When Zr3MnAl3Si2 (P-62m) is calculated with SevenNet-l3i5 (machine-learned potential), the volume of the conventional unit cell (Z = 1) is 151.7 Å³.
When Cs2GeCl2F4 (I4/mmm) is calculated with r²SCAN+rVV10, the cell volume V (18 atoms) is 391.3 Å³ and the volume per atom is 21.74 Å³.
When TaNbSi2 (R-3m) is calculated with GGA-PBEsol, the conventional cell volume (hexagonal axes) is 199.5 Å³ and the number of formula units Z is 3.
When Ba2Nb7H2O8 (I4/mmm) is calculated with r²SCAN, the unit cell volume (38 atoms) is 541.9 Å³.
When α-PbBiVO5 is calculated with GGA-PBEsol, the cell volume (Z = 2) is 251.7 Å³.
When Cs2CrS2F4 (C2/m) is calculated with r²SCAN+rVV10, the cell volume V (Z = 4) is 830.9 Å³.
We ran PET-OMat-S (machine-learned potential) on zircon-type YVO4 and found that its unit cell volume is 330.0 Å³, its number of formula units Z is 4 and its volume per atom is 13.75 Å³.
When Mg3O2Se (Cc) is calculated with SCAN+rVV10, the unit cell volume is 363.9 Å³ and the number of atoms in the cell is 24.
We ran PBE+D3(BJ) on Na2In2O3Se (Imm2) and found that its volume of the conventional unit cell (Z = 2) is 264.6 Å³.
We ran r²SCAN+rVV10 on KGaSe2 (I-42d) and found that its unit cell volume is 448.6 Å³, its number of atoms in the cell is 16 and its volume per atom is 28.04 Å³.
We ran PBEsol+D3(BJ) on AgH (P63mc) and found that its cell volume V is 41.32 Å³ and its number of atoms in the cell is 4.
When C13H10N4S5 (C2) is calculated with r²SCAN+D3(BJ)-ATM, the unit cell volume (Z = 2) is 792.8 Å³.
When Sc8ZnCuSe2S4 (C2/m) is calculated with r²SCAN, the unit cell volume (Z = 2) is 603.8 Å³.
When NiCoO3 (R-3) is calculated with r²SCAN, the unit cell volume (hexagonal axes, Z = 6) is 261.9 Å³.
When Hf2Ti3Fe (R-3m) is calculated with r²SCAN, the volume of the conventional unit cell (hexagonal axes, Z = 3) is 308.9 Å³ and the volume per atom is 17.16 Å³.
When Ga27As26P (F-43m) is calculated with r²SCAN, the cell volume V (216 atoms) is 4892 Å³.
We ran LDA on NiPd (R-3m) and found that its unit cell volume (hexagonal axes, 6 atoms) is 74.13 Å³ and its volume per atom is 12.35 Å³.
When KBaAs (F-43m) is calculated with AFQMC, the volume of the unit cell is 469.3 Å³ and the number of atoms in the cell is 12.
We ran EAM (force field) on W3Mo2Ni (Amm2) and found that its volume of the conventional unit cell (12 atoms) is 184.2 Å³.
When ZnRe2N4 (Pnnm) is calculated with r²SCAN, the unit cell volume is 152.3 Å³ and the number of atoms in the cell is 14.
We ran PET-OMat-S (machine-learned potential) on ThReB4 (Cmmm) and found that its volume of the conventional unit cell is 268.6 Å³ and its number of formula units Z is 4.
When Ti6W5Co (Immm) is calculated with r²SCAN, the conventional cell volume (24 atoms) is 371.4 Å³.
When Sr2CoZnO2Se2 (P3m1) is calculated with r²SCAN (remark: not the ground state), the conventional cell volume (Z = 1) is 163.1 Å³.
We ran PET-MAD-S 1.6 (machine-learned potential) on ordered CdS0.6Se0.4 (R3m) and found that its unit cell volume (hexagonal axes) is 800.4 Å³, its number of atoms in the cell is 30 and its volume per atom is 26.68 Å³.
When AgHg2ScSe4 (I-42m) is calculated with HSE, the unit-cell volume (Z = 2) is 458.8 Å³.
When Zr3C2 (C2/c) is calculated with r²SCAN, the volume of the conventional unit cell is 629.6 Å³ and the number of formula units Z is 8.
When Fe5CoPt4 (Pmmm) is calculated with PET-OMat-S (machine-learned potential), the conventional cell volume is 128.3 Å³ and the number of atoms in the cell is 10.
When ZnCd5Te6 (P31m) is calculated with WC, the volume of the unit cell (12 atoms) is 392.3 Å³ and the volume per atom is 32.69 Å³.
We ran MACE-MPA-0 (machine-learned potential) on Hf2Ir (I4/mmm) and found that its unit cell volume is 113.2 Å³ and its number of formula units Z is 2.
We ran LAK on SnSi4CGe4 (R3m) and found that its conventional cell volume (hexagonal axes) is 638.7 Å³ and its number of atoms in the cell is 30.
When Ba3Cr2Se6 (R-3c) is calculated with r²SCAN, the volume of the unit cell (hexagonal axes, Z = 6) is 1786 Å³ and the volume per atom is 27.06 Å³.
When SrTiPt (P4/nmm) is calculated with HSE12s, the cell volume (Z = 2) is 151.6 Å³.